Computed values

DFT-HSE06 run on BaIn4GeSi2 [P4/mmm] finished: conventional cell volume = 207.4 Å³, number of formula units Z = 1
DFT-r2SCAN run on orthorhombic Ti6Mn5Ir [Immm, No. 71] finished: cell volume (24 atoms) = 329.5 Å³
DFT-r2SCAN run on hexagonal AgCd3 [P-6m2, No. 187] finished: unit cell volume = 80.28 Å³, number of atoms in the cell = 4, volume per atom = 20.07 Å³
DFT-PBEsol run on orthorhombic Ca5TeSe4 [Immm, No. 71] finished: unit-cell volume = 528.9 Å³, number of atoms in the cell = 20, volume per atom = 26.45 Å³
MACE-MPA-0+D3(BJ) (machine-learned potential) run on Bi2InS4Cl [C2/m] finished: unit cell volume (16 atoms) = 362.8 Å³
DFT-PBE run on monoclinic TiV3O8 [Cm, No. 8] finished: unit cell volume = 278.8 Å³, number of formula units Z = 2, volume per atom = 11.62 Å³
DFT-PBEsol run on LiAl(TeO3)2 [P3m1] finished: unit cell volume = 131.8 Å³, number of atoms in the cell = 10, volume per atom = 13.18 Å³
DFT-r2SCAN run on rhombohedral K5CuBi2 [R-3m, No. 166] finished: volume of the conventional unit cell (hexagonal axes) = 901.7 Å³, number of atoms in the cell = 24
PET-OMat-S (machine-learned potential) run on orthorhombic Lu3C [Immm, No. 71] finished: cell volume (Z = 2) = 185.0 Å³
r2SCAN+U run on Sr2ErCu2GaO7 [Ima2] finished: conventional cell volume (Z = 4) = 668.7 Å³
DFT-HSE06 run on monoclinic Cs3ScSiS5 [C2/m, No. 12] finished: conventional cell volume (40 atoms) = 1425 Å³
DFT-PBEsol run on NiAs-type MnAs finished: unit cell volume = 58.88 Å³, number of atoms in the cell = 4
r2SCAN+U run on orthorhombic Bi2NiO6 [Pnnm, No. 58] finished: cell volume = 237.2 Å³, number of atoms in the cell = 18, volume per atom = 13.18 Å³
rMS-RPBEl run on monoclinic Sr2AgAl [C2, No. 5] finished: cell volume V (Z = 2) = 272.6 Å³, volume per atom = 34.08 Å³
DFT-r2SCAN run on Hg2Ge2As3P [C2] (remark: doubtful) finished: unit cell volume (16 atoms) = 394.0 Å³, volume per atom = 24.63 Å³
DFT-r2SCAN run on SiP2O7 [C2/c] finished: unit cell volume = 388.8 Å³, number of atoms in the cell = 40